First-principles data

According to PBEsol, tetragonal Ta-Mn-Ni compound Ta5Mn4Ni (P4/mmm) has a unit cell volume (10 atoms) of 139.0 Å³. At the HSE06 level, triclinic NaAgTa2N4 (sodium silver tantalum nitride) (P1) shows a unit cell volume of 365.9 Å³ and a number of formula units Z of 3. According to r2SCAN, yttrium gallium garnet (Y3Ga5O12) has a unit cell volume (Z = 8) of 1853 Å³. At the r2SCAN level, tetragonal MnNi3N (manganese nickel nitride) (P4/mmm) shows a unit cell volume of 53.00 Å³ and a number of atoms in the cell of 5. According to MACE-MPA-0 (machine-learned potential), tetragonal Co-Ag compound Co2Ag (I4/mmm) has a unit cell volume of 80.31 Å³ and a number of formula units Z of 2. According to r2SCAN, orthorhombic CsTaB2O6 (Pmn21) has a unit cell volume of 292.4 Å³ and a number of formula units Z of 2. According to r2SCAN, tetragonal KReO4 (potassium rhenium oxide) (I41/a) has a unit cell volume (24 atoms) of 405.8 Å³. At the EAM (force field) level, L12 CuAu3 shows a unit cell volume of 61.21 Å³, a number of atoms in the cell of 4 and a volume per atom of 15.30 Å³. According to PBEsol, trigonal KMoOsO6 (potassium molybdenum osmium oxide) (P312) (remark: doubtful) has a unit cell volume (9 atoms) of 139.1 Å³ and a volume per atom of 15.45 Å³. At the PBEsol level, monoclinic K2PdHg2Cl8 (potassium palladium mercury chloride) (C2/m) shows a unit cell volume (26 atoms) of 683.7 Å³ and a volume per atom of 26.30 Å³. According to r²SCAN+U+rVV10, triclinic RbMn(OH)4 (P-1) has a unit cell volume of 112.0 Å³ and a number of formula units Z of 1. At the PBEsol level, Zr5TaAl3C3 (Cm) shows a unit cell volume of 393.1 Å³ and a number of formula units Z of 2. At the TM level, Rh (Fm-3m) shows a unit cell volume of 54.90 Å³ and a number of atoms in the cell of 4. According to PBEsol+D3(BJ), orthorhombic KAuO2 (potassium gold oxide) (Cmcm) (remark: doubtful: it relaxed to a cell whose proportions differ from the given one's by over 8%) has a unit cell volume of 280.4 Å³ and a number of atoms in the cell of 16. According to LDA, tetragonal Sc-Pd-Ag compound ScPdAg (I4mm) has a unit cell volume (6 atoms) of 99.70 Å³. According to r2SCAN, monoclinic CaCr2O7 (calcium chromium oxide) (P21) has a unit cell volume (20 atoms) of 340.8 Å³.